DFT results

| Formula | Space group | Theory | Remark | Result | observed |
|---|---|---|---|---|---|
| KBa2SrPOTe | Imm2 | r²SCAN+rVV10 | - | calculated density 4.24 g cm⁻³; cohesive energy 4.15 eV/atom | - |
| RaTe3 | P-42_1m, #113 | r²SCAN+rVV10 | - | calculated density 6.83 g cm⁻³; decomposition energy ΔEd (compound minus competing phases) -31 meV per atom; cohesive energy 3.32 eV/atom | - |
| ordered Hf0.875Zr0.125O2 | P-1, #2 | r2SCAN | - | calculated density 9.55 g cm⁻³; decomposition energy ΔEd (compound minus competing phases) 0 meV per atom; cohesive energy 7.78 eV/atom | - |
| CoLaGe | P4/nmm, #129 | revTPSS | - | calculated density 7.48 g cm⁻³; N(EF) 0.49 per eV per atom | - |
| amorphous (HfO2)0.807(Al2O3)0.105(TiO2)0.088 | - | r²SCAN+rVV10 | a learned potential made the glass | mass density (ρ) 8.110 g cm⁻³; E 137.564 GPa; cation coordination number (mean) 5.922; avg. bond length 2.046 angstrom; per-atom formation energy -3.598 eV/atom | - |
| Hf4MgN5 | I4/m, #87 | r²SCAN+rVV10 | - | calculated density 11.92 g cm⁻³; decomposition energy ΔEd (compound minus competing phases) 17 meV per atom; cohesive energy 7.16 eV/atom; N(EF) 0.19 per eV per atom | - |
| rhombohedral Bi2Te3 | R-3m | r²SCAN+rVV10 | - | calculated density 7.56 g cm⁻³; decomposition energy ΔEd (compound minus competing phases) -64 meV per atom; cohesive energy 2.77 eV/atom | density = 7.73 g/cm³ (298 K), cohesive energy = 2.34 eV per atom (heats of formation) |
| ordered Hf0.25Zr0.75N | Pm-3m, #221 | r2SCAN | - | calculated density 8.84 g cm⁻³; decomposition energy ΔEd (compound minus competing phases) 40 meV per atom; cohesive energy 7.24 eV/atom; N(EF) 0.32 per eV per atom | - |